- tetragonal MnCu14Sn in P4/mmm: DFT (PBEsol) unit cell volume 193.7 Å³, number of atoms in the cell 16
- tetragonal Ba2Cu4Sn3Bi in P-4m2: DFT (PBEsol) unit cell volume (Z = 1) 232.7 Å³, volume per atom 23.27 Å³
- trigonal Ga2Al3BN6 in P3m1: MACE-MPA-0 (machine-learned potential) volume of the conventional unit cell 122.6 Å³, number of formula units Z 1
- monoclinic Li2In2SiSe6 in Cc: r2SCAN+D3 volume of the conventional unit cell (Z = 4) 1102 Å³, volume per atom 25.05 Å³
- hexagonal Y3IrNi2Al3 in P-62m: r2SCAN meta-GGA unit cell volume 167.3 Å³, number of atoms in the cell 9
- cubic Co2NbIn in Fm-3m: r2SCAN meta-GGA unit cell volume (16 atoms) 231.5 Å³
- trigonal Mg9SiSb2N2 in P-3m1: r2SCAN+rVV10 cell volume V 242.3 Å³, number of atoms in the cell 14
- trigonal Eu2TeCl2 in P-3m1: r2SCAN+rVV10 conventional cell volume (5 atoms) 151.5 Å³
- tetragonal Nb2CuGe in P4/mmm: MACE-MPA-0 (machine-learned potential) volume of the conventional unit cell 62.54 Å³, number of atoms in the cell 4, volume per atom 15.64 Å³
- hexagonal ScPtGa in P-62m: HISS+SOC conventional cell volume (Z = 3) 153.8 Å³
- orthorhombic Hf5Ru6Sn in Immm: PET-MAD-S 1.6 (machine-learned potential) volume of the unit cell (24 atoms) 402.0 Å³
- monoclinic NbV3O8 in Cm: HSE06 hybrid DFT volume of the unit cell 290.2 Å³, number of atoms in the cell 24
- tetragonal CdZnS2 in P-4m2: HSE06 hybrid DFT cell volume 90.32 Å³, number of formula units Z 1, volume per atom 22.58 Å³
- monoclinic ordered GeS0.5Te0.5 in P21/m: DFT (PBEsol) unit-cell volume (8 atoms) 181.2 Å³
- monoclinic Pt2SSe3 in P2/m: DFT-LDA volume of the conventional unit cell 230.3 Å³, number of formula units Z 2
- pyrite-type ZnS2: r2SCAN meta-GGA volume of the conventional unit cell 210.6 Å³, number of atoms in the cell 12
- monoclinic Cu2Fe2TeSe3 in C2: r2SCAN meta-GGA unit cell volume 357.0 Å³, number of atoms in the cell 16
- hexagonal CaCuSb in P63/mmc: r2SCAN meta-GGA volume of the unit cell (Z = 2) 140.1 Å³
- monoclinic Cu4C4N4SeS3 in Cm: PET-OMAD-S (machine-learned potential) cell volume V 550.0 Å³, number of formula units Z 2
- monoclinic Hf3ZrC2Si2 in Pm: MACE-MPA-0 (machine-learned potential) volume of the unit cell 114.6 Å³, number of formula units Z 1
- monoclinic Pb5SnSeS5 in Pm: r2SCAN meta-GGA volume of the conventional unit cell 323.3 Å³, number of atoms in the cell 12, volume per atom 26.94 Å³
- cubic HfSi7 in Fm-3m: PET-OMat-S (machine-learned potential) unit-cell volume 485.4 Å³, number of atoms in the cell 32
- hexagonal La4MnOS6 in P63mc: PET-OMat-S (machine-learned potential) (remark: not the ground state) unit-cell volume (24 atoms) 538.2 Å³, volume per atom 22.42 Å³
- tetragonal Cu2MnSnTe4 in I-42m: RPBE volume of the unit cell (Z = 2) 510.9 Å³
- tetragonal Ti4N3 in I4/mmm: r2SCAN meta-GGA cell volume V (Z = 2) 151.2 Å³
- monoclinic AcVO4 in P21/c: r2SCAN+rVV10 volume of the unit cell (Z = 4) 353.5 Å³
- monoclinic Sc6S2Se2Te5 in C2/m: rVV10 volume of the unit cell 832.9 Å³, number of atoms in the cell 30, volume per atom 27.76 Å³
- rhombohedral BaCa6 in R-3: r2SCAN meta-GGA conventional cell volume (hexagonal axes) 957.9 Å³, number of formula units Z 3
- tetragonal ZnGeAl in P4mm: SevenNet-0 (machine-learned potential) (remark: doubtful: it relaxed to a cell whose proportions differ from the given one's by over 8%) unit cell volume (Z = 1) 55.75 Å³, volume per atom 18.58 Å³
- tetragonal Cu12Zn3Ga in P4/mmm: r2SCAN meta-GGA unit cell volume (16 atoms) 191.5 Å³
- tetragonal Ti3MoWRh in I4/mmm: DFT (PBEsol) cell volume V 361.1 Å³, number of formula units Z 4, volume per atom 15.05 Å³
- cubic ErPtP in F-43m: SOGGA11 volume of the unit cell (12 atoms) 248.9 Å³